formula & symmetry & case & method & result \\
\hline
NbPt$_2$ & Immm, No. 71 & - & r2SCAN & electric field gradient V$_{zz}$ at Nb 3.27 ×10²¹ V/m²; EFG asymmetry parameter η at the Nb site 0.83; absolute value of eQV_zz/h at the niobium nucleus 25.3 MHz; highest zero-field quadrupole resonance frequency of the Nb nuclei 3.97 MHz \\
Y2OS2 & P21/c & N on S's site, site 4e at 0.42 0.22 0.47 & HSE06 & (3+/2+) thermodynamic transition level above the valence band edge 0.31 eV; (3+/2+) thermodynamic transition level below the conduction band edge 3.27 eV; (2+/+) thermodynamic transition level above the valence band edge 0.48 eV; (2+/+) thermodynamic transition level below the conduction band edge 3.10 eV; (+/-) thermodynamic transition level above the valence band edge 1.59 eV; (+/-) thermodynamic transition level below the conduction band edge 2.00 eV \\
Mg2Sb & I4/mmm & - & r2SCAN & ρλ product along the least favorable axis 46.5 ×10⁻¹⁶ Ω m² \\
CaSi(BO$_3$)$_2$ & R$\bar{3}$, No. 148 & holmium-on-calcium substitution (Ho$_{\mathrm{Ca}}$) & r²SCAN with HSE06 band edges & zero-phonon line (ZPL) for hole capture at q = 0 6.69 eV; E$_{rel}$ (h⁺ capture at q = 0) 2.17 eV; average phonon energy ⟨ħω⟩ for hole trapping at a defect of charge 0 94 meV; lower bound on the Huang–Rhys factor S for hole capture in charge state 0 23.1; classical energy barrier for hole capture by multiphonon emission at charge 0 2.35 eV; emission peak energy for radiative hole capture in charge state 0 4.52 eV \\
KSb$_4$F$_{13}$ & I$\bar{4}$, No. 82 & (110) facet, top layer a half-occupied layer of K, then F & r2SCAN & filled surface-state position with respect to the VB maximum 0.11 eV; isotropic surface stress f (tensile positive) -0.2 N/m \\
CrI$_2$ & C2/m, No. 12 & - & r²SCAN with spin–orbit coupling & orbital moment μ$_L$ of Cr with magnetisation parallel to [1 0 $\bar{1}$] 0.029 μ_B \\
ZnAl$_2$GeN$_4$ & I$\bar{4}$2m, No. 121 & indium-on-zinc substitution (In$_{\mathrm{Zn}}$), μ$_i$ fixed by the host's decomposition phases & r²SCAN with HSE06 band edges & formation energy (charge +1, Fermi level at VBM) -1.26 eV; formation energy (charge 0, Fermi level at VBM) 2.92 eV \\
Li$_3$Mn$_2$O$_5$ & P$\bar{1}$, No. 2 & - & r²SCAN+U & d$_{NN}$(Mn–O) 1.90 Å; d$_{NN}$(Li–O) 2.01 Å \\
Mg$_2$YSbO$_6$ & R$\bar{3}$, No. 148 & - & SevenNet-l3i5 (machine-learned potential) & ΔE$_f$ -2.50 eV/atom \\
Cu$_2$ZnO$_4$ & I4$_1$/a, No. 88 & +2.4% isotropic strain within the (001) plane & HSE06 & computed band gap 1.76 eV \\
Ir2MnTe6 & C2/m & (010) surface, 5.9 Å film & r2SCAN & E$_{vac}$ − E$_F$ 4.92 eV \\
Cd2Sb2O7 & Fd-3m & - & r2SCAN & Fröhlich polaron constant α of conduction electrons 1.23; electron-polaron binding energy E$_b$ 73 meV; electron polaron effective mass 0.29 m₀; average energy of the polar longitudinal-optic modes 58 meV \\
Cs$_3$OCl & Pnma, No. 62 & - & r²SCAN+rVV10 and r²SCAN & Fröhlich polaron constant α of conduction electrons 2.72; electron-polaron binding energy E$_b$ 83 meV; electron polaron effective mass 0.65 m₀; average energy of the polar longitudinal-optic modes 29 meV \\
La$_2$Pd$_4$Zn$_3$In & P$\bar{4}$m2, No. 115 & - & r2SCAN & absolute value of eQV_zz/h at the indium nucleus 137 MHz; highest zero-field quadrupole resonance frequency of the In nuclei 22.9 MHz \\
Pt$_5$Si & C2/m, No. 12 & - & r2SCAN & computed band gap 0.00 eV \\
cubic BSb & - & - & r²SCANh & cell length a 5.235 Å \\